Computed values

Task: estimate the PET-OMAD-S (machine-learned potential) result for In5P2As2Sb (space group Imm2).
Answer: lowest zone-center optical phonon frequency (negative if imaginary) 35.53 cm⁻¹, α_V/3 (300 K) 3.770 ppm/K, average Grüneisen parameter at 300 K 0.446, isobaric heat capacity C_p at T = 300 K 235.0 J/(mol K) and S_298.15 385.2 J/(mol K)

Q: What does r²SCAN give for hexagonal Pr2CBr (space group P6_3/mmc)?
A: The E above hull is 0.0 meV atom⁻¹, the density of states at the Fermi level is 0.40 per eV per atom, the bare linear specific-heat coefficient γ_b is 3.72 mJ/(mol K²) and the ρ is 6.45 g/cm3.